Calculated properties

Compound  Space group  System  Theory  Remark  Result
Si2N2O  Cmc21  vacancy of Si next to interstitial H  HSE  the host may rearrange around v_Si–H_i(-1)  net spin moment (charge -1) 0 μB
beta-Si3N4  P6_3/m  Si vacancy defect adjacent to substitutional P on the Si site  HSE  P_Si–v_Si can rearrange into a lower defect  net spin moment (charge -3) 0 μB